orthorhombic Ga5Ca2Ge (Cmcm, orthorhombic) / r2SCAN meta-GGA / Ga–Ge nearest-neighbor distance 2.47 Å / Ga–Ga nearest-neighbor distance 2.51 Å / Ca–Ga nearest-neighbor distance 3.07 Å / Ca–Ge nearest-neighbor distance 3.15 Å
cubic PdCo5Se8 (F-43m, cubic) / r2SCAN meta-GGA / ωp 1.67 eV / root-mean-square Fermi velocity 2.09 ×10⁵ m/s / resistivity–mean free path product (ρλ) 42.6 ×10⁻¹⁶ Ω m² / spin polarization P of the electric current 48 %
Pd4CuAg (P4/mmm) / r2SCAN meta-GGA / Vzz(Cu) -0.54 ×10²¹ V/m² / Cu-site field-gradient asymmetry parameter 0.00 / abs(CQ) for Cu 2.85 MHz / position of the highest-frequency peak in the copper NQR spectrum 1.43 MHz / Vzz(Ag) -1.55 ×10²¹ V/m² / Ag-site field-gradient asymmetry parameter 0.00
rhombohedral BiSb3Te6 (R-3m, rhombohedral), neutral tellurium vacancy (VTe), site 18h at 0.16 0.84 0.12, Te-rich / r²SCAN+rVV10 / formation energy of the unrelaxed defect 1.79 eV / change in total magnetic moment 0.0 μB
orthorhombic GaYBa2S5 (Cmc21, orthorhombic) / r²SCAN+rVV10 / B/G 1.92 / longitudinal wave velocity 4.35 km/s / shear wave velocity 2.41 km/s / average speed of sound 2.69 km/s / T_Debye 270 K / κ_min 0.58 W/(m·K)
K2BeF4 (Pnma) / r2SCAN meta-GGA / high-frequency dielectric constant ε∞ 1.93 / ionic part of the relative permittivity 4.75 / refraction index 1.39 / birefringence magnitude 0.007 / reflectance in the transparent region below the gap 0.026 / electronic polarizability αe 5.64 Å³ per formula unit
tetragonal AuCuTiHf (P4mm, tetragonal) / r2SCAN meta-GGA / total DOS at the Fermi energy calculated with SOC 0.51 per eV per atom
tetragonal MgBaS2 (P4/nmm, tetragonal) / r²SCAN+rVV10 shifted to the HSE06 gap / long-wavelength limit of the optical refractive index n∞ 2.14 / high-frequency dielectric constant ε∞ 4.58 / refractive index at 589 nm 2.22 / optical birefringence (λ → ∞) 0.025 / optical birefringence at 589 nm 0.029 / Vd 20
triclinic C22H42N4NiO6 (P-1, triclinic) / r²SCAN+rVV10 / enthalpy of formation -0.34 eV/atom
D019 Ir3W / r2SCAN meta-GGA / enthalpy of formation -0.37 eV/atom
tetragonal ordered Cs0.5Rb0.5N3 (I422, tetragonal) / r2SCAN meta-GGA / mh* (ab plane) 2.9 m₀ / c-axis hole mass mh,c 21 m₀
4H-gallium(II) selenide, at 300 K / r²SCAN+rVV10 / cubic force at classical thermal amplitudes (% of harmonic) 17 / percent 4-phonon contribution to τ⁻¹ of heat-carrying phonons 9 / percent of lattice heat conduction due to interband phonon tunneling 0.00
tetragonal CuRh2W (I4/mmm, tetragonal) / r2SCAN meta-GGA / compression modulus 280 GPa
monoclinic ZnFe2P2O8 (C2/c, monoclinic) / r²SCAN+U / average Zn Bader charge 1.45 e / average Fe Bader charge 1.52 e / average P Bader charge 3.87 e / average O Bader charge -1.53 e
Li5GaO4 (Pbca) / r2SCAN meta-GGA / average on-site IFC (Li) 87 N/m / average on-site IFC (Ga) 389 N/m / average on-site IFC (O) 194 N/m
monoclinic copper iodate (P21/m, monoclinic) / r²SCAN+rVV10 / E_hull 0.0 meV per atom / E_coh 3.14 eV/atom / D_calc 5.43 g/cm^3 / SOC-corrected formation energy -0.442 eV/atom; vs observed: Cu(IO3)2 (monoclinic): density 5.24 g/cm³, formation enthalpy -411 kJ/mol, or -0.473 eV/atom